DFT results

1. tetragonal SnSeS [P4$_1$22, #91], temperature: 300: Boltzmann equation in PET-MAD, on a structure that the potential relaxed and DFT didn't coherence fraction κ$_C$/κ$_L$ at room temperature (MLIP, BTE) 6.00 %, relative contribution of four-phonon processes to the scattering of heat-carrying modes at room temperature, from the Boltzmann transport equation with a machine-learned potential 4.0 %, phonon mean free path at which the normalized cumulative κ$_L$ reaches 0.5 (BTE with an MLFF, T = 300 K) 70.7 nm, 300 K lattice thermal conductivity (LTC) along a from the Peierls–Boltzmann equation using a machine-learned potential 3.24 W/m·K, lattice thermal conductivity along the b axis at room temperature from the Boltzmann transport equation with a machine-learning potential 3.24 W/m·K, lattice thermal conductivity along [001] at room temperature obtained by solving the BTE with MLIP force constants 3.66 W/m·K
2. cubic KBaYWO$_6$ [F$\bar{4}$3m, #216], temperature: 300: Boltzmann equation in PET-MAD, on a structure that the potential relaxed and DFT didn't coherence fraction κ$_C$/κ$_L$ at room temperature (MLIP, BTE) 11.94 %, relative contribution of four-phonon processes to the scattering of heat-carrying modes at room temperature, from the Boltzmann transport equation with a machine-learned potential 15.7 %, phonon mean free path at which the normalized cumulative κ$_L$ reaches 0.5 (BTE with an MLFF, T = 300 K) 9.7 nm, 300 K lattice thermal conductivity (LTC) along a from the Peierls–Boltzmann equation using a machine-learned potential 3.72 W/m·K, lattice thermal conductivity along the b axis at room temperature from the Boltzmann transport equation with a machine-learning potential 3.72 W/m·K, lattice thermal conductivity along [001] at room temperature obtained by solving the BTE with MLIP force constants 3.72 W/m·K